Calculated properties

- a-Si0.79Ca0.21O1.347N0.296: r2SCAN+rVV10 (remark: a learned potential made the glass) mass density (ρ) 2.56 g/cm^3
- amorphous 69.3TiO2–30.7Ta2O5 (mol%): r2SCAN+rVV10 (remark: a learned potential made the glass) mass density (ρ) 5.881 g/cm^3, Young's modulus 106.394 GPa, mean cationic coordination number ⟨CN⟩ 5.600, mean bond distance 1.948 Å, ΔE_f -3.148 eV per atom
- Al3NiPt2 (P-3m1): r2SCAN calculated density 10.76 g/cm^3, signed distance to the hull of all other phases (positive above) 69 meV atom⁻¹, energy of cohesion 5.36 eV per atom, density of states at the Fermi energy 0.36 per eV per atom
- OTi3V (Pm-3m), NM calculation: r2SCAN calculated density 5.12 g/cm^3, energy of cohesion 5.44 eV per atom, density of states at the Fermi energy 0.537 per eV per atom
- La2N2V (C2/m): r2SCAN calculated density 6.71 g/cm^3
- Ge2Mn6Mo3Ti (P3m1): r2SCAN calculated density 8.27 g/cm^3, signed distance to the hull of all other phases (positive above) 120 meV atom⁻¹, energy of cohesion 4.14 eV per atom, density of states at the Fermi energy 0.95 per eV per atom
- Au2BiSb3 (R-3): r2SCAN+rVV10 calculated density 10.42 g/cm^3, signed distance to the hull of all other phases (positive above) 9 meV atom⁻¹, energy of cohesion 3.13 eV per atom, density of states at the Fermi energy 0.39 per eV per atom
- BaCu2Te2 (Pnma): r2SCAN calculated density 6.67 g/cm^3, signed distance to the hull of all other phases (positive above) 28 meV atom⁻¹, energy of cohesion 3.74 eV per atom
- BaCa2MgSi2O8 (P-3): r2SCAN calculated density 4.08 g/cm^3, signed distance to the hull of all other phases (positive above) -8 meV atom⁻¹, energy of cohesion 6.12 eV per atom
- AlH2Mn8Ti7 (P4/mmm): r2SCAN calculated density 5.73 g/cm^3, energy of cohesion 3.91 eV per atom, density of states at the Fermi energy 0.80 per eV per atom
- Co3Ga2Nd (Cmmm): r2SCAN calculated density 8.18 g/cm^3, signed distance to the hull of all other phases (positive above) 157 meV atom⁻¹, density of states at the Fermi energy 0.37 per eV per atom
- Au3Pd4Y (Pmma): r2SCAN calculated density 13.42 g/cm^3, signed distance to the hull of all other phases (positive above) 24 meV atom⁻¹, energy of cohesion 4.34 eV per atom, density of states at the Fermi energy 0.31 per eV per atom
- a-Si19Te81: r2SCAN+rVV10 (remark: a learned potential made the glass) mass density (ρ) 4.989 g/cm^3, Young's modulus 17.223 GPa, average atomic coordination 2.460, mean bond distance 2.646 Å, ΔE_f 0.059 eV per atom
- InCmO3 (R3c): r2SCAN calculated density 9.68 g/cm^3, signed distance to the hull of all other phases (positive above) 38 meV atom⁻¹, energy of cohesion 5.58 eV per atom
- CoRh2O4 (Fd-3m): r2SCAN calculated density 7.10 g/cm^3, signed distance to the hull of all other phases (positive above) 10 meV atom⁻¹, energy of cohesion 4.84 eV per atom
- CoPt4Rh (Cmme), 2:2 superlattice: r2SCAN calculated density 17.96 g/cm^3, average distance from each atom to its closest neighbor 2.673 Å, cell parameter a 3.848 Å, lattice parameter b 11.69 Å, cell length c 7.749 Å, mean interatomic distance between rhodium and its 12 nearest neighbouring atoms 2.719 Å